1. Ti2CoIr2CuGa2 in P-4m2, 193Ir Mössbauer spectrum: DFT (r2SCAN) average isomer shift relative to Ir metal 0.94 mm/s
2. TaIr4Al5 in P4/mmm, tetragonal, 193Ir Mössbauer parameters: DFT (r2SCAN) average isomer shift relative to Ir metal -0.35 mm/s
3. SrIr2GaGe in P4/nmm, tetragonal, 193Ir Mössbauer parameters: DFT (r2SCAN) average isomer shift relative to Ir metal 0.26 mm/s
4. Sc2Ir3Al9 in C2/c, monoclinic, 193Ir Mössbauer parameters: DFT (r2SCAN) average isomer shift relative to Ir metal 0.57 mm/s
5. Ba4CeIr3O12 in C2/m, monoclinic, 193Ir Mössbauer parameters: DFT (r2SCAN) average isomer shift relative to Ir metal -0.81 mm/s
6. YHf2Ir3 in P4/mmm, tetragonal, 193Ir Mössbauer parameters: DFT (r2SCAN) average isomer shift relative to Ir metal 1.12 mm/s
7. MgHf2CoIr2Al2 in P-4m2, 193Ir Mössbauer spectrum: DFT (r2SCAN) average isomer shift relative to Ir metal 1.07 mm/s
8. UIr2Ge2 in P4/nmm, tetragonal, 193Ir Mössbauer parameters: DFT (r2SCAN) average isomer shift relative to Ir metal 0.15 mm/s
9. Hf2RhIrAs2 in Pm, monoclinic, 193Ir Mössbauer parameters: DFT (r2SCAN) average isomer shift relative to Ir metal 0.41 mm/s